Simulation summary

Ti5Te6Se2 (C2/m) was studied in hybrid DFT (HSE06), where its calculated bandgap energy equals 0.09 eV. fluorcaphite (SrCa4P3O12F) was studied in DFT (r2SCAN), where its single-axis rms displacement u_rms (Sr, 0 K) equals 0.039 angstrom, its single-axis rms displacement u_rms (Ca, 0 K) equals 0.049 angstrom, its single-axis rms displacement u_rms (P, 0 K) equals 0.040 angstrom, its single-axis rms displacement u_rms (O, 0 K) equals 0.060 angstrom and its single-axis rms displacement u_rms (F, 0 K) equals 0.069 angstrom.